First-principles data

zirconium titanium oxide (Zr<sub>3</sub>TiO<sub>8</sub>) (P-43m, #215) by SevenNet-l3i5 (machine-learned potential) → volume of the unit cell 135.6 Å³, number of formula units Z 1
Ca3SnGe2Te6 (Pm) by rev-vdW-DF2 → volume of the unit cell 368.2 Å³, number of formula units Z 1
zinc rhodium copper silicide (ZnRhCuSi) (F-43m, #216) by HSE06 → volume of the unit cell 206.1 Å³, number of formula units Z 4
Pb5Se4Te (C2/m) by PBEsol → volume of the unit cell 584.3 Å³, number of atoms in the cell 20
Zr2InC MAX phase (P63/mmc) by LDA → volume of the unit cell (8 atoms) 140.6 Å³, volume per atom 17.58 Å³
rubidium gold selenide (RbAuSe) (Cmcm, #63) by PBEsol → volume of the unit cell 382.1 Å³, number of atoms in the cell 12
TlMnCl3 (Pnma) by r²SCAN+U → volume of the unit cell (20 atoms) 505.6 Å³, volume per atom 25.28 Å³
strontium magnesium chromium oxide (Sr<sub>2</sub>MgCrO<sub>6</sub>) (I4/m, #87) by PET-MAD-S 1.6 (machine-learned potential) (remark: doubtful) → volume of the unit cell 229.5 Å³, number of atoms in the cell 20
calcium niobium boride (CaNbB<sub>4</sub>) (P6/mmm, #191) by PBEsol → volume of the unit cell 61.52 Å³, number of atoms in the cell 6, volume per atom 10.25 Å³
intermetallic CrIr (P4/mmm, #123) by MS-PBEl → volume of the unit cell (2 atoms) 25.39 Å³, volume per atom 12.69 Å³
orthorhombic Al₂GaInN₄ (Aem2) by PET-OMAD-S (machine-learned potential) → volume of the unit cell 378.4 Å³, number of formula units Z 4
AlTa<sub>3</sub>CN<sub>3</sub> (Pmm2, #25) by r2SCAN → volume of the unit cell (8 atoms) 82.77 Å³, volume per atom 10.35 Å³
antifluorite Na<sub>2</sub>Te by r2SCAN → volume of the unit cell (12 atoms) 387.1 Å³
Ir2Pt3P10 (P21/c) by r2SCAN → volume of the unit cell 468.0 Å³, number of atoms in the cell 30, volume per atom 15.60 Å³
intermetallic Nb<sub>3</sub>TaCo<sub>12</sub> (P4/mmm, #123) by PET-OMat-S (machine-learned potential) → volume of the unit cell 193.2 Å³, number of formula units Z 1
TiGaSbO<sub>6</sub> (P-31c, #163) by r²SCAN+rVV10 → volume of the unit cell 184.9 Å³, number of atoms in the cell 18, volume per atom 10.27 Å³
AsSe<sub>2</sub> (C2/m, #12) by r²SCAN+D3(BJ) → volume of the unit cell (Z = 8) 593.0 Å³, volume per atom 24.71 Å³
Ga<sub>2</sub>BaB<sub>2</sub>O<sub>7</sub> (R32, #155) by PBEsol → volume of the unit cell (hexagonal axes, Z = 3) 559.9 Å³
hexagonal close-packed Ru by vdW-DF-cx → volume of the unit cell 27.05 Å³, number of atoms in the cell 2
CrFeI<sub>2</sub>F<sub>2</sub> (Pmna, #53) by r²SCAN+U → volume of the unit cell 267.1 Å³, number of atoms in the cell 12, volume per atom 22.26 Å³
CuP<sub>2</sub>Se (C2/m, #12) by r2SCAN → volume of the unit cell (16 atoms) 308.6 Å³
YCuTe2 (P-3m1) by r2SCAN → volume of the unit cell (Z = 2) 225.6 Å³
potassium silver chloride (K<sub>2</sub>AgCl) (Cmcm, #63) by LDA → volume of the unit cell (Z = 4) 485.5 Å³
wurtzite HgTe by PBE → volume of the unit cell (Z = 2) 149.2 Å³, volume per atom 37.31 Å³
thallium palladium platinum sulfide (Tl<sub>2</sub>PdPt<sub>3</sub>S<sub>6</sub>) (P-3m1, #164) by r2SCAN → volume of the unit cell 261.8 Å³, number of atoms in the cell 12, volume per atom 21.82 Å³
Sr8Ni3N8 (C2/m) by r2SCAN → volume of the unit cell 708.3 Å³, number of atoms in the cell 38
EuNiSb (Pnma) by PBE+U → volume of the unit cell 268.9 Å³, number of formula units Z 4
Cd3SSeTe (Cc) by Stillinger-Weber (force field) → volume of the unit cell (Z = 4) 686.8 Å³
SnSiO<sub>4</sub> (P2, #3) by SevenNet-0 (machine-learned potential) → volume of the unit cell 287.6 Å³, number of formula units Z 3
intermetallic Sc<sub>2</sub>TiAl<sub>6</sub> (I4<sub>1</sub>/amd, #141) by r2SCAN → volume of the unit cell 621.0 Å³, number of atoms in the cell 36
Na2TiWO6 (P4mm) by r2SCAN → volume of the unit cell 116.3 Å³, number of formula units Z 1
MgZn3Si4P8 (P-4) by r²SCAN+rVV10 → volume of the unit cell 308.3 Å³, number of formula units Z 1